r²SCAN shifted to the HSE06 gap gives Cu2VO3(PO4) (Cm) a refractive index n at 17° from [100] (λ = 589 nm) of 1.85, a 589 nm refractive index for polarization 39° off the c-axis of 2.11 and a refractive index at 589 nm for light polarized along b of 2.14. r²SCAN+rVV10 shifted to the HSE06 gap gives K2HfTeSe2 (Cmcm) a n (E ∥ a, λ = 589 nm) of 2.41, a refractive index at 589 nm for light polarized along b of 2.60 and a refractive index for 589 nm light polarised parallel to the c-axis of 2.99. r²SCAN shifted to the HSE06 gap predicts that K<sub>2</sub>Mg<sub>2</sub>TeO<sub>6</sub> (C2/m) has a n(589 nm, E ⊥ ab) of 1.68, a n (E ∥ a, λ = 589 nm) of 1.71 and a refractive index at 589 nm for light polarized along b of 1.71. r²SCAN+rVV10 shifted to the HSE06 gap predicts that C<sub>6</sub>H<sub>14</sub>O (C2/m) has a refractive index at 589 nm for light polarized along b of 1.54, a 589 nm refractive index for polarization 35° off the c-axis of 1.55 and a refractive index n at 24° from [100] (λ = 589 nm) of 1.57. r²SCAN shifted to the HSE06 gap gives Tl4UO2(CO3)3 (C2/c) a refractive index n at 44° from [100] (λ = 589 nm) of 1.87, a refractive index at 589 nm for light polarized along b of 1.97 and a 589 nm refractive index for polarization 39° off the c-axis of 1.98. r²SCAN shifted to the HSE06 gap + SOC predicts that RhI3 (C2/m) has a refractive index (589 nm, nearly ⊥ ab plane) of 3.66, a refractive index n at 3° from [100] (λ = 589 nm) of 4.02 and a refractive index at 589 nm for light polarized along b of 4.07. r²SCAN+U shifted to the HSE06 gap gives FeVO<sub>4</sub> (C2/m) a 589 nm refractive index for polarization 20° off the c-axis of 2.40, a refractive index n at 46° from [100] (λ = 589 nm) of 2.60 and an index of refraction at 28° to the b-axis for a wavelength of 589 nm of 2.61. r²SCAN+rVV10 shifted to the HSE06 gap predicts that C<sub>12</sub>H<sub>19</sub>N<sub>3</sub>O<sub>2</sub> (P-1) has a refractive index n at 30° from [100] (λ = 589 nm) of 1.55, an index of refraction at 38° to the b-axis for a wavelength of 589 nm of 1.67 and a 589 nm refractive index for polarization 41° off the c-axis of 1.71. r²SCAN shifted to the HSE06 gap gives CuH4P2O6 (P21/c) a refractive index at 589 nm for light polarized along b of 1.60, a refractive index n at 47° from [100] (λ = 589 nm) of 1.61 and a 589 nm refractive index for polarization 37° off the c-axis of 1.62. r²SCAN+rVV10 shifted to the HSE06 gap gives PuSbCl6 (R-3) a n(E ⊥ c) at 589 nm of 2.00 and a refractive index for 589 nm light polarised parallel to the c-axis of 2.02. r²SCAN shifted to the HSE06 gap gives CuCrZrS<sub>4</sub> (Imma) a n (E ∥ a, λ = 589 nm) of 4.04, a refractive index at 589 nm for light polarized along b of 3.40 and a refractive index for 589 nm light polarised parallel to the c-axis of 3.83. r²SCAN+rVV10 shifted to the HSE06 gap predicts that C<sub>5</sub>H<sub>7</sub>BrO<sub>2</sub>Pd (P-1) has a refractive index n at 39° from [100] (λ = 589 nm) of 1.74, an index of refraction at 42° to the b-axis for a wavelength of 589 nm of 1.93 and a 589 nm refractive index for polarization 23° off the c-axis of 2.02. r²SCAN+rVV10 shifted to the HSE06 gap gives C18H10BF2N3 (P-1) a refractive index n for 589 nm light polarised nearly normal to the b–c plane of 1.59, an index of refraction at 17° to the b-axis for a wavelength of 589 nm of 2.32 and a 589 nm refractive index for polarization 26° off the c-axis of 4.54. r²SCAN shifted to the HSE06 gap predicts that Bi(SO<sub>3</sub>)F (P2<sub>1</sub>/m) has a n (E ∥ a, λ = 589 nm) of 1.76, a refractive index at 589 nm for light polarized along b of 1.90 and a refractive index for 589 nm light polarised parallel to the c-axis of 1.90. r²SCAN+rVV10 shifted to the HSE06 gap predicts that RbCuWS<sub>4</sub> (P2<sub>1</sub>/m) has a refractive index (589 nm, nearly ⊥ ab plane) of 2.47, a refractive index at 589 nm for light polarized along b of 2.52 and a refractive index n at 9° from [100] (λ = 589 nm) of 2.83. r²SCAN+rVV10 shifted to the HSE06 gap gives CaPb<sub>2</sub>O<sub>2</sub>Br<sub>2</sub> (C2/m) a 589 nm refractive index for polarization 57° off the c-axis of 2.15, a refractive index n at 22° from [100] (λ = 589 nm) of 2.19 and a refractive index at 589 nm for light polarized along b of 2.22.